r2SCAN run on TiIrGe [Ima2] finished: cell volume V (Z = 12) = 543.6 Å³
PET-OMat-S (machine-learned potential) run on Y3Ti3Al2C2 [#99] finished: cell volume V = 187.7 Å³, number of atoms in the cell = 10
r2SCAN run on HfRhAs [P63mc] finished: cell volume V (Z = 6) = 325.4 Å³
r2SCAN run on TiNbAlC [#187] finished: volume of the unit cell (8 atoms) = 113.2 Å³
r2SCAN run on Al8N5P3 [#156] finished: unit cell volume (Z = 1) = 218.1 Å³, volume per atom = 13.63 Å³
r2SCAN run on Ti6CuGa [#53] finished: unit cell volume (Z = 2) = 251.5 Å³, volume per atom = 15.72 Å³
LDA run on Li2NaBi [#225] finished: unit cell volume (16 atoms) = 314.4 Å³
LDA run on In6PAs3Sb2 [#8] finished: cell volume V (Z = 2) = 576.8 Å³